| formula | space group | method | remark | result |
|---|---|---|---|---|
| Ni₁₂GeSi₃ | P4/mmm, No. 123 | r2SCAN meta-GGA | - | unit cell volume 168.8 Å³; number of formula units Z 1 |
| Nb₄TaC₄ | I4/m, No. 87 | MACE-MPA-0 (machine-learned potential) | - | unit cell volume (18 atoms) 223.7 Å³ |
| V₂CuC | R3m, No. 160 | DFT (PBEsol) | - | volume of the unit cell (hexagonal axes, 12 atoms) 133.9 Å³ |
| Zr₄W₃Re₉ | Pm3̄m, No. 221 | r2SCAN meta-GGA | - | unit cell volume (Z = 1) 260.8 Å³ |
| HfCrPt4 | Pmmm | r2SCAN meta-GGA | not the ground state; doubtful | conventional cell volume 95.07 Å³; number of formula units Z 1 |
| HfCu₃S₄ | I4̄2m, No. 121 | vdW-DF3-opt2 | - | volume of the conventional unit cell (16 atoms) 305.9 Å³ |
| GaGeF7 | C2221 | r2SCAN+rVV10 | - | cell volume (Z = 4) 397.8 Å³ |
| B2 AgBr | - | HSE06 hybrid DFT | - | cell volume V (2 atoms) 46.20 Å³ |
| Zr3Cu4Pb2 | P-62m | DFT (PBEsol) | - | conventional cell volume 160.9 Å³; number of formula units Z 1 |
| Ba₂La₂O₅ | P2₁/c, No. 14 | SCAN | - | volume of the conventional unit cell 324.4 Å³; number of formula units Z 2; volume per atom 18.02 Å³ |
| KTiSb | P4/nmm | r2SCAN+rVV10 | - | conventional cell volume (6 atoms) 175.6 Å³ |
| Sc₆Zn₇ | R3̄m, No. 166 | r2SCAN meta-GGA | - | unit-cell volume (hexagonal axes, 39 atoms) 706.6 Å³; volume per atom 18.12 Å³ |
| Mn₆Se₄TeS | Cm, No. 8 | DFT (PBEsol) | - | unit cell volume (24 atoms) 590.3 Å³ |
| Mn₃Ga₂Al₂ | I4/mmm, No. 139 | r2SCAN meta-GGA | - | unit cell volume (Z = 2) 200.1 Å³; volume per atom 14.29 Å³ |
| CaIrSn₂ | Cmcm, No. 63 | r2SCAN meta-GGA | - | unit cell volume (Z = 4) 355.8 Å³; volume per atom 22.24 Å³ |
| Mn₂CoPdNi₄ | Pmmm, No. 47 | MACE-MPA-0 (machine-learned potential) | - | cell volume (Z = 1) 96.90 Å³ |
| La₂PdCuAl₄ | Amm2, No. 38 | DFT (PBEsol) | - | unit cell volume 326.1 Å³; number of formula units Z 2; volume per atom 20.38 Å³ |
| Pt₄Si₃Ge | R3m, No. 160 | DFT (PBEsol) | - | cell volume (hexagonal axes) 360.2 Å³; number of formula units Z 3 |
| CsGdPt₆Be₂ | P6/mmm, No. 191 | r2SCAN meta-GGA | - | conventional cell volume 219.9 Å³; number of atoms in the cell 10; volume per atom 21.99 Å³ |
| ZrWN₂ | P3̄m1, No. 164 | SevenNet-l3i5 (machine-learned potential) | - | volume of the unit cell 45.75 Å³; number of atoms in the cell 4; volume per atom 11.44 Å³ |
| Hf5Ru4Zn | P4/mmm | r2SCAN meta-GGA | - | unit cell volume 170.1 Å³; number of formula units Z 1 |
| TiWO4 | Cmmm | r2SCAN+rVV10 | - | volume of the conventional unit cell (Z = 4) 257.5 Å³ |
| Ba₃InO | Pm3̄m, No. 221 | rMS-RPBEl | - | volume of the unit cell 170.9 Å³; number of atoms in the cell 5; volume per atom 34.18 Å³ |
| InGa₃Te₂Se₂ | R3m, No. 160 | r2SCAN+D4 | - | unit cell volume (hexagonal axes) 689.8 Å³; number of formula units Z 3 |